Computed values

formula  space group  method  result
CuPd6Rh  P4/mmm, tetragonal  DFT (r2SCAN)  absorptive part of the interband relative permittivity at 0.5 eV 121; absorptive part of the interband relative permittivity at 0.75 eV 97; absorptive part of the interband relative permittivity at 1 eV 68; absorptive part of the interband relative permittivity at 1.25 eV 43; absorptive part of the interband relative permittivity at 1.5 eV 33; absorptive part of the interband relative permittivity at 2 eV 21
Hf3B3C  Cmcm, orthorhombic  DFT (r2SCAN)  absorptive part of the interband relative permittivity at 3 eV 16; absorptive part of the interband relative permittivity at 5 eV 8.6